Simulation summary

[PET-OMat-S (machine-learned potential)] MgZr3Ti2 intermetallic (P4/mmm, #123): cell volume (Z = 1) = 127.3 Å³
[r2SCAN+rVV10] tetradymite-type Sb2Te2Se (R-3m): cell volume (hexagonal axes) = 468.0 Å³, number of formula units Z = 3
[DFT (r2SCAN)] MgSn2O5 (Cmcm): cell volume = 415.4 Å³, number of formula units Z = 4
[DFT (r2SCAN)] zinc blende AlSb: cell volume (8 atoms) = 236.4 Å³
[DFT (r2SCAN)] Hf2PdSi2 (hafnium palladium silicide) (Immm, #71): cell volume (10 atoms) = 164.8 Å³
[MACE-MPA-0 (machine-learned potential)] Mo2NiAg (Pmm2): cell volume (Z = 1) = 59.98 Å³
[HSE06+D3] CrO3 (chromium oxide) (Ama2, #40): cell volume = 227.8 Å³, number of atoms in the cell = 16
[r2SCAN+rVV10] Na2InGaBr4 (sodium indium gallium bromide) (P2/m, #10): cell volume = 233.7 Å³, number of formula units Z = 1, volume per atom = 29.21 Å³